Computed values

LiPbMgCl5 (C2/c) by r2SCAN+rVV10 -> distance to the convex hull 60 meV atom⁻¹, cohesion energy 3.49 eV per atom, volumetric mass density 3.68 g cm⁻³, formation energy per atom including spin-orbit coupling -1.815 eV per atom
monoclinic La₄Al₂O₉(201̄) surface (P2₁/c, #14), AlO₂-terminated, with La₄O₅ beneath by r2SCAN -> O surface-atom displacement along the outward normal, referenced to the slab center -0.16 Å, Al surface-atom displacement along the outward normal, referenced to the slab center -0.48 Å
monoclinic TaW₅(100) surface (C2/m, #12), film 19.0 angstroms in thickness by HSE06 -> theoretical VBM–CBM gap 0.00 eV
tetragonal Mg₂Pt₃CuSi₄ (P4̄m2, #115) by r2SCAN -> ε_2 at 0.5 eV excluding the intraband (Drude) term 86, ε_2 at 0.75 eV excluding the intraband (Drude) term 47, ε_2 at 1 eV excluding the intraband (Drude) term 37, ε_2 at 1.25 eV excluding the intraband (Drude) term 23, ε_2 at 1.5 eV excluding the intraband (Drude) term 14, ε_2 at 2 eV excluding the intraband (Drude) term 9.4
tetragonal ScMg₂Al (P4mm, #99) by r2SCAN, Reuss's bound at 300 K -> r2SCAN-calculated K_Reuss at room temperature 49.5 GPa
chalcopyrite AgGaSe₂ (I4̄2d, #122) by r2SCAN -> electron density-of-states effective mass 0.10 m0, conduction-band effective DOS at room temperature 8.4e+17 per cm³, energy separation between the two lowest conduction bands 1.88 eV, effective mass of a hole (m*_h) 0.58 m0, hole DOS effective mass 0.69 m0, effective valence band density of states (300 K) 1.4e+19 per cm³
monoclinic Fe₃B₇O₁₄ (Cc, #9) by r2SCAN+U (remark: without LO-TO splitting) -> top zone-centre optical mode 1404 cm⁻¹
cubic ZrTiCuGa (F4̄3m, #216) by r2SCAN -> volume per atom 16.6 Å^3/atom
tetragonal AgCuCdSiSe₄ (I4̄, #82), In at the Cd position by HSE06 -> charge-state transition level (+1/0) referenced to the VBM 1.31 eV, charge-state transition level (+1/0) under the CBM 0.06 eV
MnNiRuGe (F-43m) by r2SCAN -> C11 270 GPa, C12 170 GPa, C44 107 GPa
U2N2Po (I4/mmm) by r2SCAN -> local magnetic moment on U 1.61 Bohr magnetons, local magnetic moment on N -0.13 Bohr magnetons, local magnetic moment on Po -0.07 Bohr magnetons
Mo(110) on Ti-ended Ti3AlC2(0001) (312 MAX structure) by r2SCAN+rVV10 -> work of interfacial separation per unit area 4.87 J m⁻², adhesion work (no more than twice the surface energy of the metal) 4.87 J m⁻², θ_c 63.6 °, metal–substrate distance 2.46 Å